{"formula": "In2CdGeAs4", "sg": "I-42m", "case": "n-type carriers", "xc": "r2SCAN+SOC", "remark": "The undoped crystal's own electrons and holes change the coefficient by 10 μV/K or more up to 10¹⁸ per cm³ at 600 K and up to 10¹⁸ at 900 K, and the second set's often at heavier doping and lower temperature too. Those values hang on the gap, and on giving electrons and holes the same relaxation time. r2SCAN usually makes a gap too narrow. HSE06 gives these bands a gap of 0.44 eV", "highest power factor normalised by the relaxation time at 600 K with a Seebeck coefficient of magnitude no less than 100 microvolts per K [×10¹⁰ W/(m K² s)]": 1.4, "highest power factor normalised by the relaxation time at 900 K with a Seebeck coefficient of magnitude no less than 100 microvolts per K [×10¹⁰ W/(m K² s)]": 2.7}
{"formula": "Sn2Pb3SeTe4", "sg": "I4mm", "case": "3 GPa", "xc": "TASK", "calculated minimum direct band gap [eV]": 0.607}